formula & space group & theory & remark & result \\
\hline
K2Hg2Sb2Te5Se & Pmn21 & r2SCANh & - & net magnetic moment 0.00 μB/formula unit \\
Ni$_3$PtO$_6$ & R3 & r2SCAN+U & - & total magnetic moment per formula unit 4.0 μB \\
Ru$_2$Rh$_3$Co$_3$ & P3m1 & PBE & another spin order may be lower & magnetic moment 6.00 μB per formula unit \\
MgIn2As2 & R-3m & r2SCAN+rVV10 & - & total magnetic moment per formula unit 0.00 μB \\
Mn$_5$Pt$_3$ & P4/mmm & BEEF-vdW & another spin order may be lower & total magnetic moment 17.20 μB per formula unit \\
Cs$_2$LiScCl$_6$ & Fm$\bar{3}$m & HSE06 & - & net magnetic moment per f.u. 0.00 Bohr magnetons \\
H$_4$FeNBr$_3$ & P6$_3$ & PBEsol & another spin order may be lower & net magnetic moment 4.00 μB/formula unit \\
RbLuS$_2$ & R$\bar{3}$m & r2SCAN & - & total magnetic moment per formula unit 0.00 μB \\
Tl$_3$PbCu$_2$F$_9$ & C2/m & r2SCAN & - & total magnetic moment per formula unit 0.00 μB \\
Hg5I2 & C2/m & r2SCAN & - & net magnetic moment 0.00 μB/formula unit \\
EuMg$_2$Al$_2$N$_4$ & Cm & r2SCAN+rVV10 & the magnetic order is undecided & total spin moment 7.00 μB/formula unit \\
Ce5Zr3O16 & C222 & r2SCAN & - & net moment per formula unit 0.00 μB \\
BaFe2GeSe6 & P21212 & r2SCAN & - & net magnetic moment 0.00 μB per formula unit \\
Mn$_2$Hf$_3$S$_8$ & C2/m & GAM & other calculations of this phase find no net moment & total spin moment 10.00 μB/formula unit \\
La$_2$GeBr$_2$ & P$\bar{3}$m1 & r2SCAN+rVV10 & - & magnetic moment per formula unit 0.00 μB \\
kusachiite (Bi$_2$CuO$_4$) & - & r2SCAN+U & - & total magnetic moment per formula unit 0.00 μB \\